Simulation summary

crystal; space group; functional; result
SnGeSi2O8; #143; rigid-ion Morse (force field); cell volume V (12 atoms) 229.6 Å³
SrTa4O11; P6322; HSE06 hybrid DFT; "volume of the unit cell (Z = 2) 417.6 Å³; volume per atom 13.05 Å³"
Zr3VC2N2; #160; r2SCAN meta-GGA; unit cell volume (hexagonal axes, Z = 3) 279.7 Å³
Ga7PBi6; #119; MACE-MPA-0 (machine-learned potential); cell volume V (Z = 2) 860.4 Å³
La2MnIr4P3; #115; r2SCAN meta-GGA; "cell volume 171.6 Å³; number of formula units Z 1"
alpha′-calcium tetrahydroborate; -; r2SCAN meta-GGA; unit cell volume (Z = 4) 443.1 Å³
wurtzite InN; P63mc; rSCAN; "volume of the unit cell 62.33 Å³; number of atoms in the cell 4"
LaYBi; #139; r2SCAN meta-GGA; unit-cell volume (Z = 4) 396.0 Å³
AlHf4N3; #194; revTPSS; "unit-cell volume (Z = 2) 216.6 Å³; volume per atom 13.54 Å³"
ScBeSiP; #129; r2SCAN meta-GGA; "cell volume 116.9 Å³; number of formula units Z 2; volume per atom 14.61 Å³"
Zr2Ag; #139; MS2; "unit-cell volume 126.2 Å³; number of formula units Z 2"
SnSiGeO6; #1; rigid-ion Morse (force field); cell volume V (Z = 1) 145.8 Å³